Calculated properties

| compound | space group | case | functional | formation energy of H_i⁺ at the VBM [eV] |
|---|---|---|---|---|
| I4Sc2Te | Im-3m, No. 229 | H interstitial defect | r2SCAN+rVV10, against HSE06's band edges | 0.34 |